{"compound": "Co2Al", "space_group": "Cmcm", "method": "r2SCAN meta-GGA", "ρλ along the worst axis [×10⁻¹⁶ Ω m²]": 14.2, "charge-current spin polarization Pj [%]": 72}
{"compound": "YFeF5", "space_group": "C2/c", "method": "r²SCAN+U", "average Bader volume of Y [Å^3]": 12.2, "average Bader volume of Fe [Å^3]": 10.3, "average Bader volume of F [Å^3]": 16.2}
{"compound": "V2Fe3Al", "space_group": "P4/mmm", "method": "r2SCAN meta-GGA", "density ρ [g/cm^3]": 6.97}
{"compound": "LaRuIrSi2", "space_group": "I-4m2", "method": "r2SCAN meta-GGA", "bulk modulus B [GPa]": 141}